With DFT-r2SCAN, we obtain for BiNaRb2F6 (space group Fm-3m, No. 225) a relative Bi(s) contribution to the VB-edge states of 24 %.